DFT results

| Formula | Symmetry | measured | Method | Bulk modulus B [GPa] |
|---|---|---|---|---|
| Mo2N | I41/amd | Mo2N (phase not stated): bulk modulus = 301 GPa | OFR2 | 321 |
| La5Th8PuAm | P3m1 | - | r2SCAN+rVV10 | 37 |
| Ag2BeSnS4 | #82 | - | DFT-r2SCAN | 66 |
| LaNi2B2C | I4/mmm | - | DFT-r2SCAN | 174 |
| KSrCl3 | R-3 | - | r2SCAN+rVV10 | 20 |
| ordered Ag2Si0.5Ge0.5Se3 | #8 | - | MACE-MPA-0 (machine-learned potential) | 39 |
| ordered MoS1.5Te0.5 | #10 | - | rVV10 | 51 |
| alpha-MnO2 | - | MnO2 (phase not stated): bulk modulus = 340 GPa (polycrystal, adiabatic, Birch-Murnaghan fit, initial density 4.31 g/cm3, shock-wave Hugoniot) | r2SCAN+U | 139 |
| Mn3Ir4Ga | Pmmm | - | DFT-r2SCAN | 234 |
| Zr6MnTe2 | P-62m | - | DFT-r2SCAN | 109 |
| Cs7AsTe2 | #11 | - | r2SCAN+rVV10 | 12 |
| LaAu4Ga3 | P4/mmm | - | HISS | 101 |
| Fe2Zn5 | #156 | - | DFT-r2SCAN | 106 |
| Hf3CoRh2 | #123 | - | DFT-r2SCAN | 176 |
| YHfN2 | #141 | - | DFT-r2SCAN | 223 |
| MgIn2GeO6 | R3 | - | SevenNet-0+D3(BJ) (machine-learned potential) | 145 |
| CdZn5S5Se | #156 | - | Stillinger-Weber (force field) | 81 |
| Ca4Ta2O9 | #165 | - | r2SCAN+rVV10 | 132 |
| hexagonal DyH3 | - | - | DFT-r2SCAN | 85 |
| orthorhombic MnCoSi | - | - | DFT-r2SCAN | 168 |
| Mn2CoZnN | #123 | - | DFT-r2SCAN | 161 |
| C3H12Ga2N2Se7 | P21 | - | r2SCAN+rVV10 | 18 |
| BaAgAl2 | #166 | - | DFT-PBEsol | 46 |
| 2H-TaSe2 | P63/mmc | TaSe2 (phase not stated): bulk modulus = 44 GPa | r2SCAN+rVV10 | 47 |